Calculated properties

| Crystal | Space group | System | Functional | Calculated band gap [eV] | measured |
|---|---|---|---|---|---|
| Sr3Ag2Zn2As4 | P-3m1 | - | hybrid DFT (HSE06) | 0.00 | - |
| MgBr6 | P-1 | - | hybrid DFT (HSE06) | 2.52 | - |
| AgAuS2 | C2/m | (010) in-plane biaxial strain of +2.25% | DFT-LDA | 0.00 | - |
| Fe2Ge3 | P-4c2 | - | revPBE | 0.23 | - |
| Hf27Si5 | P2_1/m | spin-unpolarized | DFT (r2SCAN) | 0.00 | - |
| Rb2AgF6 | C2/m | - | DFT (r2SCAN) | 0.69 | - |
| RbAgCdTe2 | I-4m2 | - | DD-r2SCANH | 1.99 | - |
| Co2PdPt4 | I4mm | - | DFT (PBEsol) | 0.00 | - |
| RbLaCdS3 | Cmcm | - | hybrid DFT (HSE06) | 3.51 | - |
| CdZnSnSe4 | I-4 | +2% equibiaxial strain in (001), other strain components zero | hybrid DFT (HSE06) | 1.75 | - |
| Fe3Sn2 | R-3m | (0001) in-plane biaxial strain of +3% | DFT (PBEsol) | 0.00 | - |
| MgCl2·H2O | Pnma | - | hybrid DFT (HSE06) | 7.07 | - |
| C4H12CuN10O2 | P2_1/c | - | hybrid DFT (HSE06) | 4.10 | - |
| ZnSnAsP | Cc | - | hybrid DFT (HSE06) | 1.21 | - |
| orthorhombic Sb2Se3 | Pnma | - | HSE06+D3(BJ) | 1.36 | band gap 1.2 eV (orthorhombic, 0 K, approximate) |
| CdPbO3 | R-3 | - | r2SCAN+rVV10 | 0.28 | - |